Computed values

ε-In2S3 | derived from AMSET without the carriers' screening of phonons (r2SCAN's bands fitted to HSE06's, with spin-orbit coupling), and from the phonons' Boltzmann equation (r2SCAN+rVV10) | peak figure of merit with electrons at 900 K for the lattice scaled from 300 K: 0.228